First-principles data

crystal  space group  system  functional  result
Sc2AuZn16  R3m  -  r2SCAN  energy above the hull (EAH) 2 meV per atom; cohesive energy per atom 2.08 eV per atom; total density of states (TDOS) at E_F 0.28 per eV per atom; unrenormalized Sommerfeld coefficient γ_0 12.7 mJ/(mol K²); calculated density 7.74 g/cm3; E_form (SOC) -0.238 eV per atom
Ag2Ga2SeS3  C2  -  self-consistent phonons (a learned potential corrected by r2SCAN, on DFT's structure as the potential relaxed it when warm)  vibrational entropy at 300 K by SCPH in a potential corrected to r2SCAN 286.4 J/(mol K); SCPH phonon free energy at 300 K using a machine-learned potential corrected to r2SCAN -27.8 meV per atom; volume at 300 K from SCPH with an r2SCAN-corrected machine-learned potential 22.47 A^3/atom; degree of anharmonicity at 300 K (SCPH, machine-learned potential corrected to r2SCAN) 0.275
TaFeNi2  P4/mmm  -  PBEsol+DMFT  coefficient of the T-linear term in the electronic heat capacity 24.708 mJ/(mol K²)
monoclinic Ta4Ni3S16  #12  -  r2SCAN+rVV10  energy above the hull (EAH) 61 meV per atom; cohesive energy per atom 5.01 eV per atom; total density of states (TDOS) at E_F 0.17 per eV per atom; unrenormalized Sommerfeld coefficient γ_0 9.2 mJ/(mol K²); calculated density 5.46 g/cm3; E_form (SOC) -0.777 eV per atom
orthorhombic Ba2InBi3  #62  -  r2SCAN+rVV10  energy above the hull (EAH) 20 meV per atom; cohesive energy per atom 3.26 eV per atom; total density of states (TDOS) at E_F 0.27 per eV per atom; unrenormalized Sommerfeld coefficient γ_0 3.78 mJ/(mol K²); calculated density 7.63 g/cm3; E_form (SOC) -0.805 eV per atom
cubic HfPdNiGa  #216  -  PBEsol  lowest q = 0 optical phonon frequency ν_opt (minus sign if imaginary) 95.31 cm⁻¹; mean coefficient of linear thermal expansion at T = 300 K 13.91 10⁻⁶/K; Grüneisen γ(300 K) 2.655; heat capacity at 300 K under constant pressure 101.44 J/(mol K); entropy at 298.15 K 166.56 J/(mol K)
Hf4C2SbS  P-6m2  -  r2SCAN  energy above the hull (EAH) 20 meV per atom; cohesive energy per atom 6.93 eV per atom; total density of states (TDOS) at E_F 0.32 per eV per atom; unrenormalized Sommerfeld coefficient γ_0 6.00 mJ/(mol K²); calculated density 11.52 g/cm3; E_form (SOC) -1.156 eV per atom
tetragonal AmOI  #129  -  r2SCAN+rVV10  vibrational entropy at 50 K 20.4 J/(mol K); vibrational entropy at 100 K 47.7 J/(mol K); vibrational entropy at 200 K 86.4 J/(mol K); vibrational entropy at 298 K 112.5 J/(mol K); vibrational entropy at 600 K 162.6 J/(mol K); vibrational entropy at 1000 K 200.1 J/(mol K)
Ru3Ir3Co  R3m  -  PBEsol+DMFT  coefficient of the T-linear term in the electronic heat capacity 25.928 mJ/(mol K²)
tetragonal Sr2YPd4Sn3  #115  -  r2SCAN  energy above the hull (EAH) 45 meV per atom; cohesive energy per atom 4.19 eV per atom; total density of states (TDOS) at E_F 0.46 per eV per atom; unrenormalized Sommerfeld coefficient γ_0 10.8 mJ/(mol K²); calculated density 7.23 g/cm3; E_form (SOC) -0.802 eV per atom
orthorhombic SrLaCuSi3  #69  -  r2SCAN  energy above the hull (EAH) 27 meV per atom; cohesive energy per atom 4.59 eV per atom; total density of states (TDOS) at E_F 0.41 per eV per atom; unrenormalized Sommerfeld coefficient γ_0 5.76 mJ/(mol K²); calculated density 4.71 g/cm3
monoclinic La5Ge5Si2  #12  -  r2SCAN  energy above the hull (EAH) 39 meV per atom; cohesive energy per atom 4.86 eV per atom; total density of states (TDOS) at E_F 0.44 per eV per atom; unrenormalized Sommerfeld coefficient γ_0 12.5 mJ/(mol K²); calculated density 6.15 g/cm3
scheelite-type erbium vanadate (ErVO4)  -  -  r2SCAN  constant-volume heat capacity (Cv, 50 K) 16.2 J/(mol K); constant-volume heat capacity (Cv, 100 K) 46.2 J/(mol K); constant-volume heat capacity (Cv, 200 K) 87.6 J/(mol K); constant-volume heat capacity (Cv, 298 K) 110.4 J/(mol K); constant-volume heat capacity (Cv, 600 K) 136.2 J/(mol K); constant-volume heat capacity (Cv, 1000 K) 144.6 J/(mol K)
tetragonal Ta4VMo  #139  -  PBEsol+DMFT  coefficient of the T-linear term in the electronic heat capacity 20.892 mJ/(mol K²)
MoMnIr2  P4/mmm  -  r2SCAN  energy above the hull (EAH) 128 meV per atom; cohesive energy per atom 6.05 eV per atom; total density of states (TDOS) at E_F 0.61 per eV per atom; unrenormalized Sommerfeld coefficient γ_0 5.76 mJ/(mol K²); calculated density 15.76 g/cm3; E_form (SOC) -0.279 eV per atom
HfNbV  Imma  -  r2SCAN  energy above the hull (EAH) 66 meV per atom; cohesive energy per atom 5.79 eV per atom; total density of states (TDOS) at E_F 1.23 per eV per atom; unrenormalized Sommerfeld coefficient γ_0 8.70 mJ/(mol K²); calculated density 9.76 g/cm3; E_form (SOC) 0.031 eV per atom
rhombohedral ScTlPo2  #166  -  r2SCAN+rVV10  energy above the hull (EAH) 0.0 meV per atom; cohesive energy per atom 3.69 eV per atom; total density of states (TDOS) at E_F 0.016 per eV per atom; unrenormalized Sommerfeld coefficient γ_0 0.16 mJ/(mol K²); calculated density 8.33 g/cm3; E_form (SOC) -0.707 eV per atom
YSc3S4  Cmmm  -  r2SCAN  energy above the hull (EAH) 28 meV per atom; cohesive energy per atom 5.63 eV per atom; total density of states (TDOS) at E_F 0.50 per eV per atom; unrenormalized Sommerfeld coefficient γ_0 9.44 mJ/(mol K²); calculated density 3.94 g/cm3
monoclinic Ba2YSe3  #12  -  r2SCAN+rVV10  constant-volume heat capacity (Cv, 50 K) 67.2 J/(mol K); constant-volume heat capacity (Cv, 100 K) 118.2 J/(mol K); constant-volume heat capacity (Cv, 200 K) 140.4 J/(mol K); constant-volume heat capacity (Cv, 298 K) 145.2 J/(mol K); constant-volume heat capacity (Cv, 600 K) 148.8 J/(mol K); constant-volume heat capacity (Cv, 1000 K) 149.4 J/(mol K)
orthorhombic Lu7YO12  #24  -  r2SCAN  constant-volume heat capacity (Cv, 50 K) 72 J/(mol K); constant-volume heat capacity (Cv, 100 K) 176 J/(mol K); constant-volume heat capacity (Cv, 200 K) 328 J/(mol K); constant-volume heat capacity (Cv, 298 K) 402 J/(mol K); constant-volume heat capacity (Cv, 600 K) 470 J/(mol K); constant-volume heat capacity (Cv, 1000 K) 488 J/(mol K)
cubic Mn8N(111)  #225  4.1 Å film  PBEsol+DMFT  coefficient of the T-linear term in the electronic heat capacity 104.58 mJ/(mol K²)
cubic YCu  #221  -  PET-OMAD-S (machine-learned potential)  mean coefficient of linear thermal expansion at T = 300 K 14.59 10⁻⁶/K; Grüneisen γ(300 K) 1.575; heat capacity at 300 K under constant pressure 49.64 J/(mol K); entropy at 298.15 K 84.68 J/(mol K)
ScLaRu2Sn2  P4mm  -  PBEsol+DMFT  coefficient of the T-linear term in the electronic heat capacity 9.000 mJ/(mol K²)
SrCd2Sb2  P-3m1  -  r2SCAN+rVV10  vibrational entropy at 50 K 44.0 J/(mol K); vibrational entropy at 100 K 105.0 J/(mol K); vibrational entropy at 200 K 183.5 J/(mol K); vibrational entropy at 298 K 231.5 J/(mol K); vibrational entropy at 600 K 318.0 J/(mol K); vibrational entropy at 1000 K 381.5 J/(mol K)
cubic Fe2TiSi  #225  -  a learned potential, harmonic, at constant volume, on a structure that the potential relaxed and DFT didn't  MLIP harmonic C_V(298 K) 84.8 J/(mol K)
triclinic ZnIn2TeSe3  #1  -  r2SCAN+rVV10  vibrational entropy at 50 K 48.3 J/(mol K); vibrational entropy at 100 K 117.6 J/(mol K); vibrational entropy at 200 K 218.4 J/(mol K); vibrational entropy at 298 K 283.5 J/(mol K); vibrational entropy at 600 K 403.2 J/(mol K); vibrational entropy at 1000 K 492.1 J/(mol K)
hexagonal Y3RhAl3Sn2  #189  -  r2SCAN  energy above the hull (EAH) 54 meV per atom; cohesive energy per atom 4.73 eV per atom; total density of states (TDOS) at E_F 0.26 per eV per atom; unrenormalized Sommerfeld coefficient γ_0 5.58 mJ/(mol K²); calculated density 5.83 g/cm3; E_form (SOC) -0.834 eV per atom
orthorhombic Ti2NbB4  #44  double counting: fixed, bands: r2scan, kelvin: 600  r2SCAN+DMFT at 600 K with a fixed double counting  magnetic-ion share of the DMFT DOS at the gap edge where that share is smaller (0 if gapless or if a wide band sets the gap) 0.00 %; electronic heat capacity coefficient by DMFT 4.76 mJ/(mol K²)
orthorhombic NbWMo2  #71  -  r2SCAN  energy above the hull (EAH) 43 meV per atom; cohesive energy per atom 6.48 eV per atom; total density of states (TDOS) at E_F 0.41 per eV per atom; unrenormalized Sommerfeld coefficient γ_0 3.84 mJ/(mol K²); calculated density 11.99 g/cm3; E_form (SOC) -0.057 eV per atom
monoclinic Na2Ho2B2TeO10  #14  -  r2SCAN  constant-volume heat capacity (Cv, 50 K) 48 J/(mol K); constant-volume heat capacity (Cv, 100 K) 129 J/(mol K); constant-volume heat capacity (Cv, 200 K) 236 J/(mol K); constant-volume heat capacity (Cv, 298 K) 298 J/(mol K); constant-volume heat capacity (Cv, 600 K) 374 J/(mol K); constant-volume heat capacity (Cv, 1000 K) 403 J/(mol K)
Hf2ZrGe2  P4/mbm  -  r2SCAN, quasi-harmonic to first order, at constant pressure, with the electrons' part, if any  C_P (r²SCAN, T = 300 K) 122.0 J/(mol K)
orthorhombic La3IrSn  #62  -  r2SCAN  energy above the hull (EAH) 0.0 meV per atom; cohesive energy per atom 5.29 eV per atom; total density of states (TDOS) at E_F 0.68 per eV per atom; unrenormalized Sommerfeld coefficient γ_0 8.00 mJ/(mol K²); calculated density 7.79 g/cm3; E_form (SOC) -0.843 eV per atom